crystal & symmetry & case & theory & remark & calculated bandgap [eV] \\
\hline
Mn6SiGeC2 & I-42m & +3% biaxial strain in the (001) plane, other dimensions held & hybrid DFT (HSE06) & doubtful: it relaxed to a cell whose proportions differ from the given one's by over 8% & 0.00 \\
Co4NiPt & P21/m & 4 + 4 superlattice & SOGGA & - & 0.00 \\
rhombohedral S2 Se3 Y6 & R-3m & - & r2SCAN+rVV10 & - & 0.00 \\
tetragonal Ge1 Mg1 Se4 Tl2 & I-42m & - & hybrid DFT (HSE06) & - & 1.03 \\